Simulation summary

Within HSE06, the Ge 3d5/2 core level of thortveitite-type Sc2Ge2O7 is found to have a binding energy with respect to the top of the valence band of 27.95 eV.
Mo3NiPtN (No. 198) was studied in r2SCAN, where its Bader partial charge averaged over Mo sites equals 0.96 e, its Bader partial charge averaged over Ni sites equals -0.19 e, its Bader partial charge averaged over Pt sites equals -1.18 e and its Bader partial charge averaged over N sites equals -1.50 e.
Within r2SCAN, Mg3Ni2Ge (No. 227) is found to have a modulus of the nickel nuclear quadrupole coupling e²Qq/h of 11.8 MHz, a highest Ni NQR frequency of 5.92 MHz, a Ge-site V_zz of -9.23 ×10²¹ V/m², an EFG asymmetry parameter η at the Ge site of 0.00, a modulus of the germanium nuclear quadrupole coupling e²Qq/h of 43.7 MHz and a highest Ge NQR frequency of 7.29 MHz.
Y5MgRu4 (No. 123) was studied in r2SCAN, where its bulk modulus K equals 81 GPa.
Within r2SCAN with HSE06 band edges, a nitrogen-on-sulfur substitution (N_S) in defect chalcopyrite ZnGa2S4 (at the chemical potential limit most favorable to the defect) is found to have a formation energy (E_F = E_g/2) of 2.08 eV.
Sr2Mg2Ag15 (No. 166) was studied in r2SCAN, where its formation enthalpy equals -0.13 eV/atom.
Within r2SCAN with HSE06 band edges, a nitrogen-on-gallium antisite (N_Ga) in InGa3N4 (No. 156) (1b site (1/3, 2/3, 0.74)) (remark: further charges may be stable) is found to have a zero-phonon line for hole capture in charge state 0 of 0.94 eV, a reorganization energy for hole capture by the q = 0 defect of 0.74 eV, an average phonon energy ⟨ħω⟩ for hole trapping at a defect of charge 0 of 64 meV, a Huang–Rhys factor (lower bound) for hole capture in the 0 charge state of 11.6 and a classical barrier ΔE_b for non-radiative hole capture in the 0 charge state of 0.01 eV.
V4AlSn (No. 65) was studied in r2SCAN, where its ε_2^inter(0.5 eV) equals 11, its ε_2^inter(0.75 eV) equals 15, its ε_2^inter(1 eV) equals 17, its ε_2^inter(1.25 eV) equals 17, its ε_2^inter(1.5 eV) equals 20 and its ε_2^inter(2 eV) equals 25.